1. CuAl2-type iron hemiboride: DFT-r2SCAN conventional cell volume 109.7 Å³, number of formula units Z 4
2. Sc2AlN3 (Immm, no. 71): DFT-PBE conventional cell volume (12 atoms) 126.6 Å³, volume per atom 10.55 Å³
3. Cd4HgSe2Te3 (Imm2, no. 44): PET-OMat-S (machine-learned potential) conventional cell volume 675.2 Å³, number of formula units Z 2
4. Li4SrN2 (I41/amd): r²SCAN+rVV10 conventional cell volume 384.4 Å³, number of atoms in the cell 28
5. BaHgAsH (P4/nmm, no. 129): mBEEF (remark: doubtful: it relaxed to a cell whose proportions differ from the given one's by over 8%) conventional cell volume (8 atoms) 189.1 Å³
6. Fr5AgO2Te (P4/mmm, no. 123): r²SCAN+rVV10 conventional cell volume 362.6 Å³, number of atoms in the cell 9, volume per atom 40.29 Å³
7. WRhPt (I4mm, no. 107): DFT-r2SCAN conventional cell volume 89.64 Å³, number of formula units Z 2, volume per atom 14.94 Å³
8. AlCoNiAg (Pmmm, no. 47): MACE-MPA-0 (machine-learned potential) conventional cell volume 52.65 Å³, number of atoms in the cell 4, volume per atom 13.16 Å³
9. antifluorite dilithium sulfide (Fm-3m, no. 225): DFT-PBEsol (remark: doubtful) conventional cell volume 180.5 Å³, number of atoms in the cell 12
10. Ta4Mo3 (R3m): EAM (force field) conventional cell volume (hexagonal axes) 353.9 Å³, number of atoms in the cell 21
11. LiAg4F5 (I4): DFT-r2SCAN conventional cell volume (Z = 2) 255.4 Å³
12. PbCd2SeS2 (Cm, no. 8): DFT-PBEsol conventional cell volume 342.8 Å³, number of atoms in the cell 12
13. Y2Sc3Ge4 (Pnma): DFT-r2SCAN conventional cell volume (36 atoms) 762.1 Å³
14. Nb4Pd3 (P6/mmm, no. 191): DFT (LDA) conventional cell volume (7 atoms) 111.9 Å³, volume per atom 15.98 Å³
15. ScGa2 (Cmcm, no. 63): DFT-HSE06 conventional cell volume 222.3 Å³, number of atoms in the cell 12
16. CrVO2S2 (Cmmm, no. 65): DFT-PBE conventional cell volume 158.4 Å³, number of formula units Z 2